r2SCAN+D3(BJ) gives AlOBr (space group Pmmn, no. 59) a volume of the conventional unit cell (6 atoms) of 97.99 Å³ and a volume per atom of 16.33 Å³. PBE+D3(BJ) gives SnTaVS₆ (space group P312, no. 149) a unit-cell volume of 178.2 Å³ and a number of atoms in the cell of 9. PET-OMat-S (machine-learned potential) gives B20 MnSi a volume of the conventional unit cell of 92.46 Å³ and a number of atoms in the cell of 8. r2SCAN meta-GGA predicts that V₃WCo₄Ge₄ (space group Pm, no. 6) has a conventional cell volume of 152.5 Å³ and a number of formula units Z of 1. DFT (PBEsol) predicts that Zn₂InPN₄ (space group Pmn2₁, no. 31) has a volume of the unit cell of 183.3 Å³, a number of formula units Z of 2 and a volume per atom of 11.45 Å³. DFT (PBE) predicts that CaGe(BO₃)₂ (space group R3̄, no. 148) has a volume of the unit cell (hexagonal axes, Z = 3) of 310.8 Å³ and a volume per atom of 10.36 Å³. PET-OMAD-S (machine-learned potential) gives Ti₄GeC₂P (space group P6̄m2, no. 187) a cell volume V (8 atoms) of 100.9 Å³. vdW-DF-cx gives LuOI (space group P4/nmm, no. 129) a unit cell volume of 133.8 Å³ and a number of atoms in the cell of 6. MACE-MPA-0 (machine-learned potential) gives BeMgHgSe₃ (space group Cm, no. 8) a unit cell volume (12 atoms) of 294.1 Å³. PET-MAD-S 1.6 (machine-learned potential) predicts that SrCa2F6 (space group I4/mmm) has a unit cell volume (Z = 2) of 259.0 Å³. DFT (PBEsol) gives ordered In₀.₈Al₀.₁Ga₀.₁P₀.₆Sb₀.₄ (space group C2, no. 5) a cell volume of 1108 Å³ and a number of atoms in the cell of 40. CHGNet 0.3.0 (machine-learned potential) gives NpRh₂Ge₂ (space group I4/mmm, no. 139) a cell volume V of 180.0 Å³ and a number of atoms in the cell of 10. DFT-LDA predicts that GaMoO4F (space group P4/nmm) has a unit cell volume of 179.3 Å³, a number of atoms in the cell of 14 and a volume per atom of 12.80 Å³. DFT-LDA predicts that PtS₂ (space group P3̄m1, no. 164) has a unit-cell volume (Z = 1) of 49.19 Å³ and a volume per atom of 16.40 Å³. r2SCAN+rVV10 gives La₅ZnSe₄ (space group I4/mmm, no. 139) a volume of the unit cell of 570.0 Å³ and a number of atoms in the cell of 20. DFT (PBEsol) predicts that Sr₂AlNbO₆ (space group Fm3̄m, no. 225) has a unit-cell volume of 468.9 Å³, a number of atoms in the cell of 40 and a volume per atom of 11.72 Å³.